Calculated properties

SrHfO₃ (Cmcm) by optPBE-vdW -> volume of the unit cell (Z = 8) 557.9 Å³